{"compound": "weberite-type cadmium pyroantimonate", "method": "HSE06 hybrid DFT", "total magnetic moment per formula unit [μB]": 0.00}
{"compound": "MnPt4", "space_group": "I4/m", "method": "HSE06 hybrid DFT", "remark": "not the ground state", "total magnetic moment per formula unit [μB]": 5.87}
{"compound": "Bi2CaO6", "space_group": "#136", "method": "r²SCAN+rVV10", "total magnetic moment per formula unit [μB]": 0.00}
{"compound": "Al3GaB5", "space_group": "#187", "method": "r2SCAN meta-GGA", "total magnetic moment per formula unit [μB]": 0.00}
{"compound": "PdMnZr4P2", "space_group": "#6", "method": "SCAN", "remark": "another spin order may be lower", "total magnetic moment per formula unit [μB]": 2.37}
{"compound": "NaSb3Te2", "space_group": "#164", "method": "r2SCAN meta-GGA", "total magnetic moment per formula unit [μB]": 0.00}
{"compound": "Zn7HgGe8Te8O48", "space_group": "#149", "method": "PBE0", "total magnetic moment per formula unit [μB]": 0.00}
{"compound": "TaMgBiO6", "space_group": "#102", "method": "r²SCAN+rVV10", "total magnetic moment per formula unit [μB]": 0.00}
{"compound": "Fe3LiRb2F12", "space_group": "#12", "method": "r2SCAN meta-GGA", "remark": "another spin order may be lower", "total magnetic moment per formula unit [μB]": 5.00}
{"compound": "inverse spinel cobalt ferrite", "space_group": "#74", "method": "HSE06+D3", "remark": "D3 may have made this false", "total magnetic moment per formula unit [μB]": 3.00}
{"compound": "Co4CuNb", "space_group": "#216", "method": "HSE06 hybrid DFT", "total magnetic moment per formula unit [μB]": 6.20}
{"compound": "MnIr5Ti2", "space_group": "#38", "method": "DFT (PBEsol)", "remark": "another spin order may be lower", "total magnetic moment per formula unit [μB]": 2.85}
{"compound": "K4H4O", "space_group": "#38", "method": "rev-vdW-DF2", "total magnetic moment per formula unit [μB]": 0.00}
{"compound": "PbTiO2", "space_group": "P4/mmm", "method": "r²SCAN+U+rVV10", "remark": "the magnetic order is undecided", "total magnetic moment per formula unit [μB]": 0.00}
{"compound": "Sn6Mn6Sc", "space_group": "#191", "method": "DFT-LDA", "remark": "other calculations of this phase find no net moment", "total magnetic moment per formula unit [μB]": 12.52}
{"compound": "marcasite lithium superoxide", "method": "r²SCANh", "total magnetic moment per formula unit [μB]": 0.00}